CaIn2P2 (P63/mmc), C on P's site
functional: r2SCAN with HSE06 band edges
trap level Et − Ev (0/-1): 0.01 eV
trap depth Ec − Et (0/-1): 1.11 eV